DFT results

Calculations on Ti₅Ga₃O (space group P6₃/mcm, #193) with PBEsol yield a density of 6.08 g/cm³, an energy above competing phases of -12 meV/atom and a states at Fermi level of 0.65 per eV per atom. With r2SCAN, we obtain for SrCa₂BiN₃ (space group C2/m, #12) a density of 4.69 g/cm³, an energy above competing phases of 37 meV/atom, a cohesive energy of 4.06 eV/atom and a states at Fermi level of 0.22 per eV per atom. With r²SCAN+rVV10, we obtain for Ba₅Sb₃Br (space group P6₃/mcm, #193) a density of 5.39 g/cm³, an energy above competing phases of -22 meV/atom and a cohesive energy of 3.91 eV/atom. Calculations on Sr₂HfO₄ (space group I4₁/acd, #142) with r2SCAN yield a density of 6.54 g/cm³. With r²SCAN+U, we obtain for CaCu₆O₈ (space group Fm3̄m, #225) a density of 4.71 g/cm³, an energy above competing phases of 100 meV/atom and a states at Fermi level of 0.21 per eV per atom. Calculations on Y₃BiO₆ (space group P1, #1) with r²SCAN+rVV10 yield a density of 6.21 g/cm³, an energy above competing phases of 33 meV/atom and a cohesive energy of 6.52 eV/atom. With r2SCAN, we obtain for VS₂I₂ (space group P1̄, #2) a density of 4.17 g/cm³, an energy above competing phases of 55 meV/atom and a cohesive energy of 3.22 eV/atom. With r²SCAN+rVV10, we obtain for Al–Mg–Si–O glass (27.6 at.% Al, 9.9 at.% Mg, 3.7 at.% Si and 58.8 at.% O) (remark: a learned potential made the glass) a density of 3.017 g/cm³, a Young's modulus of 137.826 GPa, a mean coordination of the cations of 4.510, a mean bond length of 1.846 Å and a formation energy of -3.142 eV/atom. With r2SCAN, we obtain for Ti3Ru2Tl3 (space group P-62m) a density of 10.97 g/cm³, a mean distance to the nearest neighbour of 2.757 Å, a lattice constant a of 7.366 Å, a lattice constant c of 3.088 Å and a mean distance from the Tl site to its 12 nearest neighbours of 3.026 Å. Calculations on SnSiF (space group P2, #3) with r²SCAN+rVV10 yield a density of 4.26 g/cm³, an energy above competing phases of 150 meV/atom, a cohesive energy of 4.32 eV/atom and a states at Fermi level of 0.19 per eV per atom. With r2SCAN, we obtain for LiZn₅Sn₅VN₁₂ (space group Pc, #7) a density of 6.06 g/cm³, an energy above competing phases of 16 meV/atom and a cohesive energy of 3.85 eV/atom. Calculations on InGeSe (space group R3̄m, #166) with r²SCAN+rVV10 yield a density of 5.40 g/cm³, an energy above competing phases of 6 meV/atom and a cohesive energy of 3.56 eV/atom.